Calculated properties

[r2SCAN+rVV10] CdZn3Te4 (cadmium zinc telluride) [P-43m, cubic]: volumetric mass density = 5.73 g/cc, energy relative to competing phases = 11 meV per atom, cohesive energy Ec = 2.57 eV per atom
[DFT-r2SCAN] GaHg2CuSe2S2 [Fmm2, orthorhombic], superlattice with a 1 + 1 repeat: volumetric mass density = 6.609 g/cc, ⟨dNN⟩ = 2.407 angstrom, a-axis lattice constant = 7.969 angstrom, b-axis length = 8.117 angstrom, c-axis lattice parameter = 11.75 angstrom, average nearest-neighbor distance around Se (CN = 4) = 2.548 angstrom
[DFT-r2SCAN] Mn2Ir intermetallic [I4/mmm, tetragonal]: volumetric mass density = 11.84 g/cc, energy relative to competing phases = 19 meV per atom, cohesive energy Ec = 4.92 eV per atom, D(EF) = 0.33 per eV per atom
[r2SCAN+D3(BJ)] HfZrSnTe6 (hafnium zirconium tin telluride) [R-3, rhombohedral]: volumetric mass density = 6.699 g/cc, ⟨dNN⟩ = 2.901 angstrom, a-axis lattice constant = 6.997 angstrom, c-axis lattice parameter = 40.48 angstrom, average distance from the Te site to its 3 nearest neighbors = 2.917 angstrom
[DFT-r2SCAN] Al2Si2O7 [P-31m]: volumetric mass density = 3.00 g/cc, cohesive energy Ec = 6.44 eV per atom [experiment: Al2Si2O7 (metakaolinite): density = 2.6 g/cm³ (298 K)]
[r2SCAN+rVV10] amorphous 69ZnO–8.6Ga2O3–16.1SnO2–6.3In2O3 (mol%) (remark: a learned potential made the glass): specific mass = 5.99 g/cc
[r2SCAN+U] CuBe2AlO4 (copper beryllium aluminum oxide) [P-3m1, trigonal]: volumetric mass density = 4.31 g/cc, energy relative to competing phases = 2 meV per atom
[DFT-r2SCAN] Bi3SeBr7 [P3m1]: volumetric mass density = 5.28 g/cc, energy relative to competing phases = 6 meV per atom, cohesive energy Ec = 2.48 eV per atom
[r2SCAN+rVV10] amorphous 67ZrO2–33HfO2 (mol%) (remark: a learned potential made the glass): gravimetric density = 6.859 g/cc, elastic modulus = 139.741 GPa, avg. CN of cations = 6.525, mean bond length = 2.124 angstrom, formation energy relative to the pure elements = -3.682 eV per atom
[r2SCAN+rVV10] IrRuTeO6 [P2_1/c, monoclinic]: volumetric mass density = 8.43 g/cc, energy relative to competing phases = 127 meV per atom, cohesive energy Ec = 4.76 eV per atom, D(EF) = 0.09 per eV per atom
[DFT-r2SCAN] Cu2ZnGe2 [P-3m1]: volumetric mass density = 6.81 g/cc, energy relative to competing phases = 33 meV per atom, cohesive energy Ec = 3.42 eV per atom, D(EF) = 0.17 per eV per atom
[DFT-r2SCAN] Cs2NbVS5 (cesium niobium vanadium sulfide) [Cm, monoclinic]: volumetric mass density = 3.41 g/cc, energy relative to competing phases = 137 meV per atom, cohesive energy Ec = 4.28 eV per atom, D(EF) = 0.36 per eV per atom
[DFT-r2SCAN] HfNi3 intermetallic [I4/mmm, tetragonal]: volumetric mass density = 11.67 g/cc, energy relative to competing phases = 44 meV per atom, cohesive energy Ec = 5.54 eV per atom, D(EF) = 0.25 per eV per atom
[r2SCAN+rVV10] amorphous 83.7SnO2–9.9In2O3–6.4Ga2O3 (mol%) (remark: a learned potential made the glass): gravimetric density = 6.412 g/cc, elastic modulus = 121.214 GPa, avg. CN of cations = 5.717, mean bond length = 2.067 angstrom, formation energy relative to the pure elements = -1.764 eV per atom
[DFT-r2SCAN] Ru4SrBaGe2AsP [Amm2, orthorhombic]: volumetric mass density = 7.326 g/cc, ⟨dNN⟩ = 2.550 angstrom, a-axis lattice constant = 5.981 angstrom, b-axis length = 5.973 angstrom, c-axis lattice parameter = 11.17 angstrom, average nearest-neighbor distance around Sr (CN = 22) = 3.650 angstrom
[r2SCAN+rVV10] amorphous 59.9HfO2–27.1SiO2–13Nb2O5 (mol%) (remark: a learned potential made the glass): gravimetric density = 6.304 g/cc, elastic modulus = 97.5 GPa, avg. CN of cations = 5.53, mean bond length = 1.983 angstrom, formation energy relative to the pure elements = -3.30 eV per atom
[DFT-r2SCAN] FeBa3SbO7 [I4mm, tetragonal]: volumetric mass density = 6.42 g/cc, energy relative to competing phases = 2 meV per atom, cohesive energy Ec = 5.20 eV per atom
[DFT-r2SCAN] Bi2CoO4 (bismuth cobalt oxide) [Fddd, orthorhombic]: volumetric mass density = 8.44 g/cc, energy relative to competing phases = 162 meV per atom, cohesive energy Ec = 4.06 eV per atom
[r2SCAN+rVV10] amorphous Hf48Zr31Al21 oxynitride with 7% N (remark: a learned potential made the glass): specific mass = 7.24 g/cc
[DFT-r2SCAN] ScAl16N17 [Cmc21]: volumetric mass density = 3.29 g/cc, energy relative to competing phases = 27 meV per atom, cohesive energy Ec = 5.84 eV per atom
[DFT-r2SCAN] Sc2AuAs (scandium gold arsenide) [Cmcm, orthorhombic]: volumetric mass density = 7.29 g/cc
[r2SCAN+rVV10] amorphous 86.4SiO2–13.6Al2O3 (mol%) (remark: a learned potential made the glass; the cells have voids): specific mass = 2.29 g/cc
[DFT-r2SCAN] Y2Au4Ga3Ge (yttrium gold gallium germanide) [P-4m2, tetragonal]: volumetric mass density = 10.5 g/cc
[r2SCAN+rVV10] Cu2ZnGeTe3S [Cm]: volumetric mass density = 5.78 g/cc, energy relative to competing phases = 61 meV per atom, cohesive energy Ec = 3.34 eV per atom
[r2SCAN+rVV10] amorphous As45S55 (remark: a learned potential made the glass): specific mass = 3.22 g/cc
[DFT-PBEsol] TbTeF [P4/nmm, tetragonal]: volumetric mass density = 8.350 g/cc, ⟨dNN⟩ = 2.692 angstrom, a-axis lattice constant = 4.016 angstrom, c-axis lattice parameter = 7.535 angstrom, average distance from the Te site to its 13 nearest neighbors = 3.339 angstrom
[DFT-r2SCAN] ZnS (zinc sulphide) [P6_422, hexagonal]: volumetric mass density = 4.56 g/cc, energy relative to competing phases = 187 meV per atom, cohesive energy Ec = 3.01 eV per atom [experiment: ZnS (sphalerite, F-43m): cohesive energy = 3.17 eV per atom; ZnS (α (hexagonal), P63mc): density = 4.09 g/cm³ (theoretical density)]
[DFT-r2SCAN] CoSnO3 [R3c]: volumetric mass density = 6.69 g/cc, energy relative to competing phases = 66 meV per atom, cohesive energy Ec = 4.83 eV per atom
[DFT-r2SCAN] TcAg2Zn [Fm-3m]: volumetric mass density = 9.68 g/cc, energy relative to competing phases = 521 meV per atom, cohesive energy Ec = 2.90 eV per atom, D(EF) = 0.34 per eV per atom
[DFT-r2SCAN] RuAl2Si (ruthenium aluminum silicide) [R-3m, rhombohedral]: volumetric mass density = 4.60 g/cc, energy relative to competing phases = 255 meV per atom, cohesive energy Ec = 4.86 eV per atom, D(EF) = 0.41 per eV per atom
[DFT-r2SCAN] In2Al4As5P [P3m1]: volumetric mass density = 4.250 g/cc, ⟨dNN⟩ = 2.467 angstrom, a-axis lattice constant = 4.075 angstrom, c-axis lattice parameter = 20.19 angstrom, average distance from the P site to its 4 nearest neighbors = 2.440 angstrom
[rev-vdW-DF2] WTa3Te2S6 [Imm2, orthorhombic]: volumetric mass density = 7.74 g/cc, energy relative to competing phases = 68 meV per atom, D(EF) = 0.52 per eV per atom